- tetragonal Sc₂RuPt (space group P4/mmm): PET-OMat-S (machine-learned potential) volume of the conventional unit cell (Z = 1) 68.67 Å³, volume per atom 17.17 Å³
- Ba2AsBr (space group R-3m): r²SCAN+rVV10 cell volume (hexagonal axes, 12 atoms) 456.6 Å³
- orthorhombic SnGeSe₂ (space group Pmc2₁): DFT (LDA) unit cell volume 189.9 Å³, number of formula units Z 2
- MgZnO2 (space group R3m): MACE-MPA-0 (machine-learned potential) cell volume V (hexagonal axes) 295.7 Å³, number of formula units Z 6, volume per atom 12.32 Å³
- Na2SrSbH (space group P4/mmm): hybrid DFT (HSE06) volume of the unit cell (Z = 1) 119.4 Å³
- BaCaTi2O6 (space group Pmm2): rigid-ion Morse (force field) (remark: doubtful: it relaxed to a cell whose proportions differ from the given one's by over 8%) volume of the conventional unit cell 121.1 Å³, number of atoms in the cell 10, volume per atom 12.11 Å³
- cubic PtSbS (space group P2₁3): DFT (r2SCAN) unit cell volume (Z = 4) 243.6 Å³
- tetragonal La₂IrPtC (space group P4/mmm): DFT (r2SCAN) unit cell volume (5 atoms) 108.5 Å³
- hexagonal Nb₄InC₃ (space group P6₃/mmc): DFT (PBEsol) unit-cell volume 211.3 Å³, number of formula units Z 2
- monoclinic La₃LuO₆ (space group Cm): BLYP+D3(BJ)-ATM unit-cell volume (Z = 2) 312.8 Å³
- tetragonal SnSi₃ (space group P4̄m2): SevenNet-0 (machine-learned potential) conventional cell volume 187.2 Å³, number of formula units Z 2, volume per atom 23.40 Å³
- orthorhombic MgSnO₃ (magnesium metastannate) (space group Pnma): PET-OMat-S (machine-learned potential) unit cell volume (Z = 4) 228.4 Å³